Calculated properties

Compound, Space group, Case, Method, Cleavage energy Ecl [J m⁻²]
ZrSe2, P6_3mc, "isolated sheet, layer count 3", r²SCAN+rVV10, 0.3
WMoS2Se2, C2/m, "isolated sheet, layer count 2", SevenNet-l3i5+D3(BJ) (machine-learned potential), 0.5
Sn5S6Se4, C2/m, "isolated sheet, number of layers: 1", HSE06+D3, 0.2
Ga2SeS, Pmn2_1, "isolated sheet, layer count 2", r²SCAN+D3(BJ), 0.3
Mo2S3Te, C2/m, "isolated sheet, number of layers: 1", rVV10, 0.4
TaMoS3Te, P2/m, "isolated sheet, number of layers: 1", r²SCAN+rVV10, 0.4
Pd3V2S8, P-3m1, "isolated sheet, number of layers: 1", PET-MAD-S 1.6+D3(BJ) (machine-learned potential), 0.6
VOF2, Imm2, "isolated sheet, layer count 2", BEEF-vdW, 0.2